First-principles data

crystal, space group, functional, remark, result
NbScBiO6, P4_2nm, r²SCAN, -, density 6.33 g/cm³
La2RhRuO8, P-1, r²SCAN, -, field gradient Vzz (Ru) 13.8 ×10²¹ V/m²; field gradient's asymmetry (Ru) 0.79; quadrupole coupling size (Ru) 153 MHz; highest NQR line (Ru) 42.0 MHz
NiErBC, P4/nmm, r2SCAN + spin-orbit coupling, "The undoped crystal's own electrons and holes change the coefficient by 10 μV/K or more up to 10²¹ per cm³ at 300 K, up to 10²¹ at 600 K and up to 10²¹ at 900 K, and the second set's often at heavier doping and lower temperature too. Those values, of which some even have their sign reversed, hang on the overlap, and on giving electrons and holes the same relaxation time. r2SCAN can close a real gap", undoped Seebeck coefficient (300 K) -2 μV/K; undoped Seebeck coefficient (600 K) -4 μV/K; undoped Seebeck coefficient (900 K) -7 μV/K
C11H16N2O5S, P-1, r2SCAN+rVV10, -, field gradient Vzz (S) -19.9 ×10²¹ V/m²; field gradient's asymmetry (S) 0.34; quadrupole coupling size (S) 33.4 MHz; highest NQR line (S) 17.0 MHz